Calculated properties

When the (010) surface plane of AlOs₂Ta₅Zr₄ (Amm2) is calculated with r2SCAN, the surface energy is 2.50 J/m2.
We ran r2SCAN on the (011) surface plane of BGaMgO₄ (Imma) (remark: may be polar) and found that its surface energy is 1.38 J/m2.
We ran r²SCAN+rVV10 on the (331) surface plane of thallium fluorosilicate (Tl₂SiF₆) (Fm3̄m) and found that its surface energy is 0.24 J/m2.
When the (211) surface plane of AgCu₄Sc (F4̄3m) is calculated with r2SCAN, the surface energy is 1.67 J/m2.
We ran r2SCAN on the (11-1) surface of BaAl2Si2O8 (C2/c) (ending in AlSi over 2 O) and found that its surface energy is 1.16 J/m2.
When the (110) surface plane of rock salt indium monoarsenide (8.0 Å slab) is calculated with PBEsol, the surface energy is 0.59 J/m2. Experiment gives InAs (F-43m) a surface energy of 0.43 J/m² (single crystal, (110) face, indentation).
When the (0001) surface plane of CaLi₄O₆ (P6̄c2) is calculated with r²SCAN+rVV10 (remark: may be polar), the surface energy is 1.74 J/m2.
We ran r2SCAN on the (101) surface plane of As₁₆BiSn₈Zn₇ (I4̄) and found that its surface energy is 0.43 J/m2.
When the (011̄8) surface plane of Al₂CuLi₂ (R3̄m) is calculated with r2SCAN, the surface energy is 0.97 J/m2.
We ran r²SCAN+rVV10 on the (121) surface plane of kesterite Ag₂Se₄SiZn and found that its surface energy is 0.52 J/m2.
When the (010) surface plane of ClN₂Sr₂ (C2/c) (6.1 Å slab) is calculated with HSE06 (remark: doubtful: it includes the strain energy of another functional's geometry), the surface energy is 0.59 J/m2.
When the (011) surface plane of ordered W₀.₅Mo₀.₅O₂ (P1̄) is calculated with r2SCAN, the surface energy is 1.93 J/m2.
When the (101̄0) surface plane of AlHf₆NiSb (P6̄2c) (nonmagnetic calculation) is calculated with r2SCAN, the surface energy is 1.91 J/m2.
When the (101) surface plane of GeHf₃ (P4₂/n) is calculated with r2SCAN, the surface energy is 2.02 J/m2.
When the (110) surface plane of Al₄CuNi₂Pt (P4mm) (4.1 Å slab) is calculated with r2SCAN, the surface energy is 1.47 J/m2.
When the (101̄0) surface plane of AsFrSn (P6₃mc) (11.0 Å slab) is calculated with PET-MAD-S 1.6+D3(BJ) (machine-learned potential), the surface energy is 0.54 J/m2.
When the (112̄0) surface plane of AgMg₇Pd₂ (P3m1) (6.9 Å slab) is calculated with MACE-MPA-0 (machine-learned potential) (remark: doubtful: the cell's symmetry or starting geometry may have kept it from a lower structure), the surface energy is 0.71 J/m2.
We ran SevenNet-l3i5 (machine-learned potential) on the (110) surface plane of IrY₅Zn₄ (P4/mmm) (9.9 Å slab) and found that its surface energy is 0.70 J/m2.
When the (100) surface plane of AlLaPt (Pnma) (terminated by La over Al) is calculated with r2SCAN, the surface energy is 1.18 J/m2.
When the (121̄) surface plane of arsenic monoselenide (As₄Se₄) (P2₁/c) is calculated with r²SCAN+rVV10, the surface energy is 0.21 J/m2.
We ran r2SCAN on the (010) surface plane of Lu₂MgO₆Ti (P2₁/c) (5.5 Å slab) and found that its surface energy is 1.49 J/m2.
We ran r2SCAN on the (001) surface plane of strontium tellurite (SrTeO₃) (P2₁/c) (terminated by O over Sr) and found that its surface energy is 0.47 J/m2.
When the (100) surface of HfTiCu (P4/nmm) (7.6 Å film) is calculated with HSE06 (remark: doubtful: it includes the strain energy of another functional's geometry), the surface energy is 2.17 J/m2.
We ran r2SCAN on the (011̄2) surface plane of H₆Li₄Os (R3̄c) and found that its surface energy is 0.71 J/m2.